Compound, Symmetry, Case, Method, Remark, Result
palladium monoselenide, "P4_2/mbc, no. 135", Cu_i, HSE06 hybrid DFT, -, transition level above valence band (+1/0) 0.91 eV; transition level below conduction band (+1/0) 0.01 eV
AgBaAs, "P6_3/mmc, no. 194", O_As, HSE06 hybrid DFT, -, transition level above valence band (+1/0) 0.34 eV; transition level below conduction band (+1/0) 0.35 eV; transition level above valence band (0/-1) 0.55 eV; transition level below conduction band (0/-1) 0.14 eV
silver gallium germanium sulfide, "I-4, no. 82", Fe_Ga, r²SCAN with HSE06 band edges, further charges may be stable, transition level above valence band (0/-1) 1.72 eV; transition level below conduction band (0/-1) 1.35 eV
half-Heusler RuTaSb, -, Se_Sb, HSE06 hybrid DFT, further charges may be stable, transition level above valence band (+1/0) 1.29 eV; transition level below conduction band (+1/0) 0.00 eV
AlTaO4, I41md, Ta on Al's site, DD-RSH-CAM, -, transition level above valence band (-1/-2) 4.90 eV; transition level below conduction band (-1/-2) 0.66 eV
InMgYS4, "Imma, no. 74", "F_S, site multiplicity 8, Wyckoff letter i, coordinates 0.24, 0.25, 0.01", HSE06 hybrid DFT, -, transition level above valence band (+1/0) 1.70 eV; transition level below conduction band (+1/0) 0.02 eV
lead(II) titanate, "C2/c, no. 15", "V_O, Wyckoff position 8f (0.1, 0.32, 0.42)", HSE06 hybrid DFT, further charges may be stable, transition level above valence band (+2/0) 3.11 eV; transition level below conduction band (+2/0) 0.74 eV
C11H10O3, P21, "Cl on O's site, site 2a at 0.13 0.5 0.02", HSE06 hybrid DFT, -, transition level above valence band (+1/0) 0.44 eV; transition level below conduction band (+1/0) 2.20 eV; transition level above valence band (0/-1) 2.64 eV; transition level below conduction band (0/-1) 0.00 eV
Ga2SrGe2O8, "P2_1/c, no. 14", "V_Ge, atomic position 4e: 0.44, 0.7, 0.06", HSE06 hybrid DFT, further charges may be stable, transition level above valence band (+3/+2) 0.64 eV; transition level below conduction band (+3/+2) 4.51 eV; transition level above valence band (+2/+1) 1.39 eV; transition level below conduction band (+2/+1) 3.76 eV; transition level above valence band (+1/0) 1.83 eV; transition level below conduction band (+1/0) 3.31 eV
HfTiO4, P2/c, Nb on Hf's site, HSE06 hybrid DFT, further charges may be stable, transition level above valence band (+1/0) 3.27 eV; transition level below conduction band (+1/0) 1.56 eV
CdHgS2, "Pmn2_1, no. 31", In_Cd, DD-RSH-CAM, -, transition level above valence band (+1/0) 1.60 eV; transition level below conduction band (+1/0) 0.00 eV
Cd4Se3S, "Pmn2_1, no. 31", "V_Se, position 2a, x/a = 0, y/b = 0.16, z/c = 0.62", DD-RSH-CAM, further charges may be stable, transition level above valence band (+2/0) 1.52 eV; transition level below conduction band (+2/0) 0.72 eV